First-principles data

Task: estimate the DFT-LDA result for a (100) slab of ZrWSi (zirconium tungsten silicide) (Pnma) (film 10.4 angstroms in thickness).
Answer: theoretical band gap 0.00 eV

Q: What does HSE give for ZnIn2P2Te (Imm2)?
A: The theoretical band gap is 1.55 eV.

Q: What does r²SCAN give for apatite-type barium chloride phosphate?
A: The theoretical band gap is 5.86 eV.

In the lab, MnF2 (P42/mnm) shows a band gap of 9.0 eV (rutile).
Task: estimate the r2SCAN0 result for rutile MnF2 (P42/mnm).
Answer: theoretical band gap 6.08 eV

Q: What does r²SCAN give for Ti3Te2O12 (P321)?
A: The theoretical band gap is 2.56 eV.

Experiment gives SrPt2Bi2 (P4/nmm) a band gap of 0 eV (CaBe2Ge2 type, a metal, no gap).
Q: What does HSE give for intermetallic SrPt2Bi2 (P4/nmm)?
A: The theoretical band gap is 0.00 eV.

Task: estimate the HSE result for AgReO2F4 (P-42_1m).
Answer: theoretical band gap 3.39 eV

Task: estimate the r²SCAN result for intermetallic PtCu2(11-20) surface (P-3m1) (film 8.0 angstroms in thickness).
Answer: theoretical band gap 0.00 eV

Task: estimate the r²SCAN result for intermetallic SrMg2Pd2 (I4/mmm).
Answer: theoretical band gap 0.00 eV

Task: estimate the HSE result for intermetallic NiPd2Pt6 (C2/m).
Answer: theoretical band gap 0.00 eV

Task: estimate the rMGGAC result for Mg4Se3S (P6_3mc).
Answer: theoretical band gap 4.32 eV

Q: What does HSE give for Li6BeZrF12 (I41/amd)?
A: The theoretical band gap is 8.74 eV.

Q: What does GGA-PBEsol give for Pb2CdSnTe4 (P2/m)?
A: The theoretical band gap is 0.00 eV.

Q: What does HSEsol give for intermetallic W2RhAg (P4/mmm)?
A: The theoretical band gap is 0.00 eV.

Task: estimate the HSE result for LaPt2GeSb (P2_1/m).
Answer: theoretical band gap 0.00 eV

Q: What does r2SCAN+rVV10 give for C5H8LiNO4 (P1)?
A: The theoretical band gap is 5.48 eV.

Experimentally, unstrained RhSn2 (C16, I4/mcm) has a band gap of 0 eV (a metal, no gap).
Q: What does rev-vdW-DF2 give for RhSn2 (Fm-3m) (-2% biaxial strain in the (001) plane)?
A: The theoretical band gap is 0.00 eV.

Q: What does HSE give for Mn7SiO12 (I41/acd)?
A: The theoretical band gap is 1.82 eV.

Experimentally, ZnTiO3 (R-3) has a band gap of 3.06 eV.
Task: estimate the HLE17 result for LN-type zinc metatitanate.
Answer: theoretical band gap 3.04 eV

Task: estimate the GGA-PBEsol result for RbKPdC2 (P3m1).
Answer: theoretical band gap 1.45 eV

Q: What does HSE give for Ca2GaSnN (P4/mmm)?
A: The theoretical band gap is 0.00 eV.

Q: What does HSE give for Rb3SiTe3 (C2/m)?
A: The theoretical band gap is 2.57 eV.

Task: estimate the r2SCAN+rVV10 result for CdInAlTeSe3 (P1).
Answer: theoretical band gap 1.72 eV

Task: estimate the HSE result for La2PdZnAs2O2 (P-4m2).
Answer: theoretical band gap 0.00 eV